DFT results

PBEsol+U run on CuAuIn2Te4 (No. 82) (remark: doubtful: it includes the strain energy of another functional's geometry) finished: alloy formation enthalpy from the I-42d parent compounds AuInTe2 and CuInTe2 = 1.151 meV/atom